According to r2SCAN+rVV10, PbSnTe2 (space group #166) has an avg. Bader vol. (Pb) of 27.8 Å3, an avg. Bader vol. (Sn) of 25.8 Å3 and an avg. Bader vol. (Te) of 39.1 Å3.
According to r2SCAN + spin-orbit coupling, Ga3AsSe3 (space group #8) (remark: The undoped crystal's own electrons and holes change the coefficient by 10 μV/K or more up to 10¹⁸ per cm³ at 900 K, and the second set's often at heavier doping and lower temperature too. Those values hang on the gap, and on giving electrons and holes the same relaxation time. r2SCAN usually makes a gap too narrow. HSE06 gives these bands a gap of 1.31 eV) has a σ/τ at zero doping and T = 600 K of 0.0025 ×10¹⁸ per Ω m s and a σ/τ at zero doping and T = 900 K of 0.057 ×10¹⁸ per Ω m s.
According to PBEsol, GeSiO4 (space group C2221) has a formation energy of -2.24 eV/atom.
According to r2SCAN+U, GaVF6 (space group R-3) has a vibrational contribution to the free energy at 50 K of 58 meV atom⁻¹, a vibrational contribution to the free energy at 100 K of 56 meV atom⁻¹, a vibrational contribution to the free energy at 200 K of 47 meV atom⁻¹, a vibrational contribution to the free energy at 298 K of 29 meV atom⁻¹, a vibrational contribution to the free energy at 600 K of -64 meV atom⁻¹ and a vibrational contribution to the free energy at 1000 K of -243 meV atom⁻¹.
At the r2SCAN+rVV10 level, amorphous Ga0.29Ge0.29In0.29Zn0.13O1.58 (remark: a learned potential made the glass) shows a mean Z*_Ga of 2.95 e, a mean Z*_Ge of 3.42 e, a mean Z*_In of 3.24 e, a mean Z*_O of -1.94 e and a mean Z*_Zn of 2.15 e.
According to r2SCAN with HSE06 band edges, Sb on Se's site in Cu3SbSe3 (space group Pnma) (site 4c at 0.01 0.25 0.36, in the growth that favours it most) has a formation energy ΔEf with the Fermi level at the center of the bandgap of 0.81 eV.
According to r²SCAN, CaRh6Si4 (space group #187) has a Ca 3d partial density of states at the Fermi level per eV per Ca atom of 0.17, a Rh 4d partial density of states at the Fermi level per eV per Rh atom of 0.39 and a Si 3p partial density of states at the Fermi level per eV per Si atom of 0.13.
According to HSE06, RhI2Cl (space group #12) has a calculated E_gap of 1.82 eV.
At the r²SCAN level, Ni2CuGa2 (space group #127) shows a Ga 4p orbital occupancy per atom of 2.5 and a barycentre of the filled part of the Ga 4p band referenced to the Fermi energy of -4.19 eV.
At the r²SCAN level, CrZn6 (space group Fm-3m) shows an abs(CQ) for Zn of 22.1 MHz and a highest ν_NQR(Zn) of 6.37 MHz.
According to RPA+ on HSE06's orbitals, migration of the In vacancy in bixbyite In2O3 (charge state -3) (remark: not checked against measurements) has an E_mig for a single NN jump of 3.36 Å of 2.29 eV.
At the r2SCAN+U level, Bi2FePd3O8 (space group #2) shows a bulk modulus of 107 GPa.
At the r2SCAN+U+rVV10 shifted to the HSE06 gap level, CdNi2Cl6 (space group P-31m) shows a refractive index perpendicular to the c axis at 589 nm of 1.94 and a real part of the refractive index for E ∥ c at 589 nm of 1.87.
At the r2SCAN+rVV10 level, Pb2SICl (space group #156) shows a m*_DOS (electrons) of 0.39 m0, a Nc at 300 K of 6.2e+18 per cm³, a gap to the next-higher conduction band of 0.40 eV, a hole mass of 1.2 m0, a hole DOS effective mass of 1.8 m0 and an effective valence band density of states (300 K) of 6e+19 per cm³.
According to r²SCAN, Pd5Au6Sn (space group #71) has a Pd 4d orbital occupancy per atom of 9.4, a barycentre of the filled part of the Pd 4d band referenced to the Fermi energy of -2.33 eV, an Au 5d orbital occupancy per atom of 9.7, a barycentre of the filled part of the Au 5d band referenced to the Fermi energy of -4.26 eV, a Sn 5s orbital occupancy per atom of 1.5 and a barycentre of the filled part of the Sn 5s band referenced to the Fermi energy of -8.01 eV.
According to r²SCAN, Ba2CaIn3Sn4 (space group #115) has a bulk resistivity times mean free path along the axis where the product is largest of 24.6 ×10⁻¹⁶ Ω m².